First-principles data

Within r2SCAN, Ti5NbCo4 in P4/mmm is found to have a distance to the convex hull of 18 meV per atom, an E_coh of 5.18 eV per atom, a N(E_F) of 0.66 per eV per atom, a Sommerfeld constant without mass enhancement of 15.6 mJ/(mol K²) and a density ρ of 6.64 g/cc.
Within r2SCAN, monoclinic Li2Ag2Al in #12 is found to have a distance to the convex hull of 10 meV per atom, an E_coh of 2.70 eV per atom, a N(E_F) of 0.33 per eV per atom, a Sommerfeld constant without mass enhancement of 3.90 mJ/(mol K²) and a density ρ of 5.43 g/cc.
Within r2SCAN, monoclinic Ba3Pd4Zn2 in #12 is found to have a distance to the convex hull of 43 meV per atom, an E_coh of 3.38 eV per atom, a N(E_F) of 0.45 per eV per atom, a Sommerfeld constant without mass enhancement of 9.63 mJ/(mol K²) and a density ρ of 6.90 g/cc.
orthorhombic La2Ga in #62 was studied in r2SCAN, where its distance to the convex hull equals 4 meV per atom, its E_coh equals 4.06 eV per atom, its N(E_F) equals 0.62 per eV per atom, its Sommerfeld constant without mass enhancement equals 4.41 mJ/(mol K²) and its density ρ equals 6.51 g/cc.